DFT results

crystal  symmetry  theory  result
Rb2MnCl2F2  I4/mmm  r²SCAN+U  splitting between the top valence band and the next same-spin band 0.46 eV
Hf3(BO3)4  I-43d  DFT-r2SCAN  bulk modulus B_0 86 GPa
UTiI6  C2/m  r²SCAN+U+rVV10  bulk modulus B_0 12 GPa
Sr3Cu2Al7  R-3m  DFT-r2SCAN  N(E_F) 0.39 per eV per atom